Computed values

With CHGNet 0.3.0 (machine-learned potential), we obtain for Nb$_{3}$MoN$_{4}$ [No. 187] a unit cell volume of 85.23 Å³, a number of atoms in the cell of 8 and a volume per atom of 10.65 Å³.
Calculations on TaMoW$_{2}$ [No. 47] with SCAN yield a unit cell volume (4 atoms) of 63.91 Å³.
With r2SCAN+rVV10, we obtain for SiGe$_{3}$ [No. 166] a unit cell volume (hexagonal axes) of 525.0 Å³ and a number of atoms in the cell of 24.
Calculations on MgCd$_{7}$SSe$_{7}$ [No. 156] with HSE06 yield a unit cell volume of 451.6 Å³, a number of atoms in the cell of 16 and a volume per atom of 28.23 Å³.
Calculations on C10H8BrSb3O2 [P21/m] with rVV10 yield a unit cell volume (48 atoms) of 678.1 Å³.
Calculations on HgZn3Te4 [R3m] with PBEsol yield a unit cell volume (hexagonal axes) of 707.5 Å³, a number of formula units Z of 3 and a volume per atom of 29.48 Å³.
With GFN1-xTB (tight binding), we obtain for AlB$_{7}$N$_{8}$ [No. 38] (remark: doubtful: it relaxed to a cell whose proportions differ from the given one's by over 8%) a unit cell volume (Z = 2) of 341.9 Å³.
Calculations on Mg$_{2}$CdSe$_{3}$ [No. 36] with r2SCAN yield a unit cell volume of 648.2 Å³ and a number of formula units Z of 4.
With r2SCAN, we obtain for Pt$_{2}$Ag$_{5}$ [No. 12] a unit cell volume (14 atoms) of 232.1 Å³.
Calculations on InCdBiCl6 [P312] with r2SCAN+SOC yield a unit cell volume of 287.3 Å³ and a number of atoms in the cell of 9.
Calculations on L12 Cu$_{3}$Ag with r2SCAN yield a unit cell volume of 51.76 Å³ and a number of formula units Z of 1.
With PBEsol, we obtain for Be$_{8}$SeS$_{7}$ [No. 216] a unit cell volume (64 atoms) of 928.7 Å³.
With MACE-MPA-0 (machine-learned potential), we obtain for ReMn$_{5}$Pt$_{2}$ [No. 38] a unit cell volume (16 atoms) of 218.1 Å³ and a volume per atom of 13.63 Å³.
Calculations on In$_{3}$SbBi$_{2}$ [No. 156] with PBE yield a unit cell volume (6 atoms) of 235.8 Å³.
Calculations on Ca$_{2}$PbSnTe$_{4}$ [No. 123] with r2SCAN+rVV10 yield a unit cell volume of 261.0 Å³, a number of atoms in the cell of 8 and a volume per atom of 32.63 Å³.
With r2SCAN, we obtain for TiRuPtAl [I-4m2] a unit cell volume of 114.9 Å³ and a number of formula units Z of 2.